DFT results

| Crystal | Symmetry | System | Theory | Result |
|---|---|---|---|---|
| film of NiAl(110) on YAlO3(100) | - | - | r2SCAN+rVV10 | equilibrium interface separation d_eq 1.89 Å |
| α-MnMoO4-type chromium vanadate | - | - | r2SCAN+U | net spin moment 0.0 Bohr magnetons per atom |
| La5Rh2In2 | Cmce | - | DFT-r2SCAN | lanthanum 5d density of states at the Fermi energy per eV per lanthanum atom 0.71; lanthanum 4f density of states at the Fermi energy per eV per lanthanum atom 0.087; rhodium 4d density of states at the Fermi energy per eV per rhodium atom 0.22; indium 5s density of states at the Fermi energy per eV per indium atom 0.046; indium 5p density of states at the Fermi energy per eV per indium atom 0.60 |
| AgGaO2 | I-42d | - | DFT-PBEsol | lowest ω_opt(Γ) (< 0 if imaginary) 33.53 cm⁻¹ |
| Ag3Au2Zn4 | C2/m | - | DFT-r2SCAN | unscreened plasma energy of the conduction electrons 8.67 eV; lowest principal unscreened plasma frequency 7.95 eV; plasmonic figure of merit −ε′/ε″ at 633 nm 6.8; solar-weighted absorptance of an optically thick sample 16 %; visible transmittance T_vis at a film thickness of 10 nm 56 %; spectral width of the hyperbolic regime 0.00 eV |
| Cd4Zn3S5Te2 | R3m | - | DFT-HSE06 | theoretical minimum vertical band gap 0.514 eV; reciprocal of the direction-averaged inverse hole effective mass 0.335 m0 |
| Ti3W2O12 | Pbcn | - | r2SCANh | formation energy from the elements -2.7 eV atom⁻¹ |
| tetranickel nitride | Pm-3m | +1.2% biaxial strain in the (001) plane | PBEsol+DMFT | maximum dynamically screened moment of a d shell in the paramagnetic state 0.807 Bohr magnetons; largest instantaneous d-shell magnetic moment 1.073 Bohr magnetons |